Computed values

crystal & symmetry & theory & energy spacing of the two uppermost valence bands [eV] \\
\hline
Zn2Sn3O8 & C2/m & r2SCAN & 0.33 \\
SrMgBiI & R-3m & r2SCAN+rVV10 & 0.00 \\
CuAu-ordered copper aluminum disulfide & - & r2SCAN & 0.00 \\
CdIn2Se4 & P-42m & r2SCAN+rVV10 & 0.00 \\